Calculated properties

Compound & Symmetry & Method & Result \\
\hline
Zr6Al3CN2 & C2/m & r2SCAN+D3(BJ) & cell volume V 394.8 Å³; number of formula units Z 2 \\
InAlGa2P4 & Pmm2 & hybrid DFT (HSE06) & cell volume V 172.8 Å³; number of formula units Z 1 \\
L10 NiCu & - & WC & cell volume V 21.60 Å³; number of atoms in the cell 2 \\
Zr3Pt4P4 & I-42m & DFT (r2SCAN) & cell volume V 427.8 Å³; number of formula units Z 2; volume per atom 19.44 Å³ \\
LaPd2Au4 & I4/mmm & PET-MAD-S 1.6 (machine-learned potential) & cell volume V (Z = 2) 269.4 Å³; volume per atom 19.24 Å³ \\
SrPr2Se4 & I-42d & r2SCAN+rVV10 & cell volume V (Z = 4) 740.9 Å³ \\
La2IrAgSb2 & R3m & MACE-MPA-0 (machine-learned potential) & cell volume V (hexagonal axes, 18 atoms) 501.9 Å³; volume per atom 27.88 Å³ \\
Ni2C & P42/mnm & DFT (PBEsol) & cell volume V (6 atoms) 56.17 Å³ \\